1. orthorhombic Y3CoO6 (Cmc21): r²SCAN+U and HSE06 high-frequency dielectric constant 4.09, phonon contribution to the static permittivity 10.5, real part of the refractive index 2.02, optical anisotropy Δn 0.115, sub-gap reflectivity R 0.114, αel 16.1 Å³ per formula unit
2. Cr2TiW2N5 (P3m1), P3m1 order with 5% unlike pairs: r²SCAN net spin moment 0.26 Bohr magnetons per atom
3. scheelite SrWO4 (I41/a), +3% shear strain between [001] and [100]: mBJ (remark: doubtful) directionally averaged hole effective mass (harmonic mean) 3.123 m_e
4. tetragonal Cu2GeTe4 (I-42m): r²SCAN+rVV10 ΔHf -0.04 eV atom⁻¹
5. Mg3Ir2Cu (Cmmm): r²SCAN bulk modulus K 128 GPa
6. Sn3Ge2Si7 (Cm): PET-OMat-S (machine-learned potential) softest optical mode frequency at q = 0 (negative if unstable) 36.08 cm^-1
7. Ra2MnSi2O7 (P-421m): r²SCAN+U Vzz at the Si nucleus 3.30 ×10²¹ V/m², asymmetry parameter η of the Si EFG tensor 0.72
8. trigonal Cs3RbTl2F9 (P-3m1): r²SCAN mean net atomic charge of Cs from Bader analysis 0.92 e, mean net atomic charge of Rb from Bader analysis 0.90 e, mean net atomic charge of Tl from Bader analysis 1.64 e, mean net atomic charge of F from Bader analysis -0.77 e
9. C18H26CuN4O8S2 (P-1): r²SCAN+rVV10 depth of the opposite-spin VBM below the overall VBM 0.24 eV, opposite-spin conduction band edge above the CBM 2.07 eV
10. (11-20) hexagonal Cr3N surface (P6322), slab thickness = 4.6 Å: HSE12s N(E) within ~0.2 eV of EF 0.362 states/eV per atom
11. (100) cubic Sc12Ni6In surface (Im-3): r²SCAN WF 3.28 eV
12. (H3O)In(HPO3)2 (P63mc): r²SCAN+rVV10 E_hull 55 meV/atom, cohesive energy 4.29 eV atom⁻¹, ρ 3.02 g/cm³